Calculated properties

## Al₃AuO₆ (aluminum gold oxide) (P1̄, triclinic)
DFT-PBEsol results
unit-cell volume (10 atoms): 100.7 Å³

## Ta₆CuC₃S₆ (C2/m, monoclinic)
DFT-PBEsol results
volume of the unit cell: 476.6 Å³
number of formula units Z: 2
volume per atom: 14.89 Å³

## V₆ZnGa₂ intermetallic (P1̄, triclinic)
DFT (r2SCAN) results
cell volume V (Z = 1): 125.2 Å³

## rock-salt titanium monocarbide (Fm3̄m, cubic)
DFT-PBE results
volume of the unit cell: 81.10 Å³
number of formula units Z: 4

## CuMn₂F₆ (copper manganese fluoride) (P2₁/c, monoclinic)
r2SCAN+U results
cell volume: 412.9 Å³
number of formula units Z: 4

## Ba₃Sr₄Ca₃ intermetallic (Pm, monoclinic)
DFT (r2SCAN) results
conventional cell volume: 564.0 Å³
number of formula units Z: 1
volume per atom: 56.40 Å³

## Sc3AlN4 (Pmmm)
MACE-MPA-0 (machine-learned potential) results
unit cell volume: 86.52 Å³
number of formula units Z: 1

## scheelite-type ScVO4 (I41/a)
PET-OMat-S (machine-learned potential) results
conventional cell volume (24 atoms): 260.0 Å³

## Fr₃(B₁₂H₁₂)I (R3̄m, rhombohedral)
DFT (r2SCAN) results
unit cell volume (hexagonal axes): 1254 Å³
number of atoms in the cell: 84

## lithium fluorosilicate (P3̄1m, trigonal)
PET-MAD-S 1.6 (machine-learned potential) results
conventional cell volume (9 atoms): 80.74 Å³
volume per atom: 8.971 Å³

## Y₄AlN₅ (yttrium aluminum nitride) (I4/mmm, tetragonal)
DFT-PBEsol results
cell volume: 268.2 Å³
number of formula units Z: 2

## ordered InTe₀.₅Se₀.₅ (Cm, monoclinic)
rev-vdW-DF2 results
unit cell volume (16 atoms): 529.2 Å³
volume per atom: 33.08 Å³

## Cs₃K₃GaSb₃ (cesium potassium gallium antimonide) (P6₃/mmc, hexagonal)
HSE06+D3 results
unit cell volume: 755.6 Å³
number of atoms in the cell: 20
volume per atom: 37.78 Å³

## tetragonal lanthanum dicarbide (I4/mmm, tetragonal)
DFT-PBEsol results
volume of the conventional unit cell: 98.81 Å³
number of atoms in the cell: 6

## ordered HgS₀.₂Se₀.₈ (R3m, rhombohedral)
PET-OMat-S (machine-learned potential) results
unit cell volume (hexagonal axes, 30 atoms): 901.2 Å³
volume per atom: 30.04 Å³

## W₂Mo₂Ir₃Pt intermetallic (Cmm2, orthorhombic)
PET-OMat-S (machine-learned potential) results
unit-cell volume (Z = 2): 242.2 Å³
volume per atom: 15.14 Å³

## Ta₃Te₂Se₄ (C2/m, monoclinic)
vdW-DF-cx results
unit-cell volume (Z = 2): 407.5 Å³

## lanthanum orthophosphate (P2₁/c, monoclinic)
DFT (LDA) results
unit-cell volume: 294.2 Å³
number of formula units Z: 4

## InScPCl (P4mm, tetragonal)
rev-vdW-DF2 results
volume of the unit cell (4 atoms): 105.8 Å³

## MoReS₄ (molybdenum rhenium sulfide) (Cm, monoclinic)
DFT (LDA) results
unit cell volume (Z = 2): 199.6 Å³

## Mn₃Pt intermetallic (Pm3̄m, cubic)
CHGNet 0.3.0 (machine-learned potential) results
volume of the unit cell: 48.40 Å³
number of formula units Z: 1

## TiW₂ intermetallic (Fmmm, orthorhombic)
DFT-PBE results
unit cell volume (12 atoms): 195.3 Å³
volume per atom: 16.28 Å³

## Mg₃CdO₄ (magnesium cadmium oxide) (C2/m, monoclinic)
DFT-PBEsol results
cell volume V: 165.8 Å³
number of formula units Z: 2

## CuO (P42/mmc)
PET-MAD-S 1.6 (machine-learned potential) results
conventional cell volume (4 atoms): 42.73 Å³

## silver hydrosulfide (Aem2, orthorhombic)
DFT (r2SCAN) results
cell volume: 230.2 Å³
number of atoms in the cell: 12

## SrAl2TiO6 (I-42m)
DFT (r2SCAN) results
cell volume V: 197.7 Å³
number of atoms in the cell: 20

## Al6SO2Se6 (Imm2)
MACE-MPA-0 (machine-learned potential) results
cell volume V: 721.7 Å³
number of atoms in the cell: 30
volume per atom: 24.06 Å³

## iron palladium (Pm3̄m, cubic)
MACE-MPA-0 (machine-learned potential) results
remark: not the ground state
unit cell volume: 28.70 Å³
number of formula units Z: 1
volume per atom: 14.35 Å³

## Pt₂HgPo₃ (P3̄m1, trigonal)
r2SCAN+rVV10 results
unit cell volume (12 atoms): 318.4 Å³
volume per atom: 26.53 Å³

## CsZnBi (P4/nmm)
DFT (LDA) results
unit cell volume (Z = 2): 195.9 Å³

## Rb₄Pd₂SeS₃ (Cm, monoclinic)
hybrid DFT (HSE06) results
conventional cell volume (20 atoms): 549.1 Å³

## CrB-type yttrium monosilicide
r2SCAN+D3(BJ)-ATM results
cell volume V (8 atoms): 171.8 Å³